Computed values

hexagonal BP (No. 194) by rev-vdW-DF2 => cell volume V (4 atoms) 63.84 Å³, volume per atom 15.96 Å³
rhombohedral LuAl3S6 (No. 160) by HSE06+D3 => volume of the unit cell (hexagonal axes) 603.9 Å³, number of atoms in the cell 30
rhombohedral InAsO2 (No. 166) by DFT (PBEsol) => unit cell volume (hexagonal axes) 173.9 Å³, number of formula units Z 3
hexagonal WPCl (No. 187) by PBE+D3(BJ) => volume of the unit cell (6 atoms) 101.5 Å³
monoclinic NbWTi4Si2C8 (No. 6) by PET-OMat-S (machine-learned potential) => volume of the conventional unit cell (16 atoms) 202.4 Å³, volume per atom 12.65 Å³
orthorhombic Cd2HgS3 (No. 36) by Stillinger-Weber (force field) => cell volume (Z = 4) 598.4 Å³
orthorhombic Sr2Au5Zn5 (No. 47) by DFT (r2SCAN) => unit cell volume (12 atoms) 236.6 Å³
monoclinic Cd2AgZn (No. 6) by BEEF-vdW => unit-cell volume (Z = 1) 80.92 Å³
monoclinic C6H5Cl2NaO4S (No. 14) by r2SCAN+rVV10 => unit-cell volume 940.9 Å³, number of atoms in the cell 76
CaCoAgGe2 (F222) by DFT (r2SCAN) (remark: doubtful) => conventional cell volume 371.3 Å³, number of formula units Z 4, volume per atom 18.57 Å³
tetragonal TlAuBi2 (No. 123) by DFT (PBE) => volume of the unit cell (4 atoms) 111.1 Å³
H4PbNCl3 (R3) by CHGNet 0.3.0+D3(BJ) (machine-learned potential) => unit cell volume (hexagonal axes, Z = 3) 515.0 Å³
trigonal PdAuIn2 (No. 164) by DFT (PBEsol) => volume of the unit cell 83.40 Å³, number of formula units Z 1
In2Ga2AsSbP2 (Pm) by r2SCAN+SOC => conventional cell volume 204.8 Å³, number of formula units Z 1
Ag2Mo2O7 (P-1) by PBE0 (remark: it relaxed far from the starting structure) => cell volume 313.9 Å³, number of formula units Z 2
trigonal InGaTe (No. 156) by DFT-LDA => conventional cell volume (Z = 1) 77.17 Å³